Simulation summary

La₂NiAu₃ (Pmm2, no. 25)
functional: r2SCAN
remark: elastically unstable
mass per unit volume: 11 g/cc